Calculated properties

DFT (r2SCAN) predicts that Sr3Nb2O7 (I4/mmm) has a Sr-4d N(EF) per eV per Sr atom of 0.049, a Nb-4d N(EF) per eV per Nb atom of 1.01 and an O-2p N(EF) per eV per O atom of 0.048.
DFT (r2SCAN) gives FeNiPdPt (I-4m2, No. 119) a Fe-3d N(EF) per eV per Fe atom of 0.50, a Ni-3d N(EF) per eV per Ni atom of 1.95, a Pd-4d N(EF) per eV per Pd atom of 0.42 and a Pt-5d N(EF) per eV per Pt atom of 0.43.
DFT (r2SCAN) predicts that MgNi4Cu (F-43m, No. 216) has a Ni-3d N(EF) per eV per Ni atom of 0.78 and a Cu-3d N(EF) per eV per Cu atom of 0.083.
DFT (r2SCAN) gives CoRh2Pd (R3m) a Co-3d N(EF) per eV per Co atom of 0.53, a Rh-4d N(EF) per eV per Rh atom of 0.95 and a Pd-4d N(EF) per eV per Pd atom of 1.11.
DFT (r2SCAN) gives CuAgAu (P21/m, No. 11) a Cu-3d N(EF) per eV per Cu atom of 0.093, an Ag-4d N(EF) per eV per Ag atom of 0.039 and an Au-5d N(EF) per eV per Au atom of 0.068.
r2SCAN+rVV10 predicts that Y4Se3S2 (C2/m, No. 12) has an Y-4d N(EF) per eV per Y atom of 0.63, a Se-4p N(EF) per eV per Se atom of 0.068 and a S-3p N(EF) per eV per S atom of 0.081.
DFT (r2SCAN) predicts that Cr2Pd9Bi (P4/mmm, No. 123) has a Cr-3d N(EF) per eV per Cr atom of 1.47, a Pd-4d N(EF) per eV per Pd atom of 0.85, a Bi-6s N(EF) per eV per Bi atom of 0.051 and a Bi-6p N(EF) per eV per Bi atom of 0.46.
DFT (r2SCAN) gives Zr5TiGa3 (P63/mcm, No. 193) a Zr-4d N(EF) per eV per Zr atom of 0.98, a Ti-3d N(EF) per eV per Ti atom of 0.67, a Ga-4s N(EF) per eV per Ga atom of 0.020 and a Ga-4p N(EF) per eV per Ga atom of 0.19.
r2SCAN+rVV10 gives Fr2PbBi2 (C2/m) a Pb-6s N(EF) per eV per Pb atom of 0.014, a Pb-6p N(EF) per eV per Pb atom of 0.042, a Bi-6s N(EF) per eV per Bi atom of 0.006 and a Bi-6p N(EF) per eV per Bi atom of 0.083.
DFT (r2SCAN) gives Lu2CoGa8 (P4/mmm) a Lu-5d N(EF) per eV per Lu atom of 0.38, a Lu-4f N(EF) per eV per Lu atom of 0.007, a Co-3d N(EF) per eV per Co atom of 0.70, a Ga-4s N(EF) per eV per Ga atom of 0.071 and a Ga-4p N(EF) per eV per Ga atom of 0.21.
DFT (r2SCAN) gives Sc3AgO (I4/mcm) a Sc-3d N(EF) per eV per Sc atom of 0.38, an Ag-4d N(EF) per eV per Ag atom of 0.038 and an O-2p N(EF) per eV per O atom of 0.009.
DFT (r2SCAN) gives CaSc2Pd2 (P4/mbm) a Ca-3d N(EF) per eV per Ca atom of 0.48, a Sc-3d N(EF) per eV per Sc atom of 1.01 and a Pd-4d N(EF) per eV per Pd atom of 0.12.
DFT (r2SCAN) gives SrCu6Sn2 (P4/mmm) a Sr-4d N(EF) per eV per Sr atom of 0.38, a Cu-3d N(EF) per eV per Cu atom of 0.099, a Sn-5s N(EF) per eV per Sn atom of 0.050 and a Sn-5p N(EF) per eV per Sn atom of 0.43.
DFT (r2SCAN) gives Rh4InSb3 (Pm, No. 6) a Rh-4d N(EF) per eV per Rh atom of 0.20, an In-5s N(EF) per eV per In atom of 0.022, an In-5p N(EF) per eV per In atom of 0.11, a Sb-5s N(EF) per eV per Sb atom of 0.025 and a Sb-5p N(EF) per eV per Sb atom of 0.14.
r2SCAN+rVV10 gives Ba3SiBr2 (Immm, No. 71) a Ba-5d N(EF) per eV per Ba atom of 0.085, a Si-3p N(EF) per eV per Si atom of 0.33 and a Br-4p N(EF) per eV per Br atom of 0.002.
DFT (r2SCAN) predicts that Ca2Pd2Si (C2/c, No. 15) has a Ca-3d N(EF) per eV per Ca atom of 0.35, a Pd-4d N(EF) per eV per Pd atom of 0.21 and a Si-3p N(EF) per eV per Si atom of 0.78.
DFT (r2SCAN) gives LaCoNiP2 (I-4m2) a La-5d N(EF) per eV per La atom of 0.43, a La-4f N(EF) per eV per La atom of 0.11, a Co-3d N(EF) per eV per Co atom of 0.47, a Ni-3d N(EF) per eV per Ni atom of 0.33 and a P-3p N(EF) per eV per P atom of 0.28.
DFT (r2SCAN) gives TaFe4 (I4/m, No. 87) a Ta-5d N(EF) per eV per Ta atom of 0.51 and a Fe-3d N(EF) per eV per Fe atom of 0.45.
DFT (r2SCAN) predicts that Fe3Au2 (I4/mmm) has a Fe-3d N(EF) per eV per Fe atom of 0.46 and an Au-5d N(EF) per eV per Au atom of 0.075.
DFT (r2SCAN) gives V5WAl2 (P-4m2, No. 115) a V-3d N(EF) per eV per V atom of 1.39, a W-5d N(EF) per eV per W atom of 0.65 and an Al-3p N(EF) per eV per Al atom of 0.27.
DFT (r2SCAN) predicts that HfPd4In3 (I4/mmm) has a Hf-5d N(EF) per eV per Hf atom of 0.40, a Pd-4d N(EF) per eV per Pd atom of 0.13, an In-5s N(EF) per eV per In atom of 0.038 and an In-5p N(EF) per eV per In atom of 0.22.
DFT (r2SCAN) predicts that HfNbSi2 (Pmc21, No. 26) has a Hf-5d N(EF) per eV per Hf atom of 0.50, a Nb-4d N(EF) per eV per Nb atom of 0.79 and a Si-3p N(EF) per eV per Si atom of 0.12.
DFT (r2SCAN) predicts that CaLa2MgFe (P4/mmm) has a Ca-3d N(EF) per eV per Ca atom of 0.42, a La-5d N(EF) per eV per La atom of 0.71, a La-4f N(EF) per eV per La atom of 0.075 and a Fe-3d N(EF) per eV per Fe atom of 0.47.
r2SCAN+U gives Ba2FeInO6 (P4/mmm, No. 123) a Ba-5d N(EF) per eV per Ba atom of 0.032, a Fe-3d N(EF) per eV per Fe atom of 0.083, an In-5s N(EF) per eV per In atom of 0.003, an In-5p N(EF) per eV per In atom of 0.016 and an O-2p N(EF) per eV per O atom of 0.71.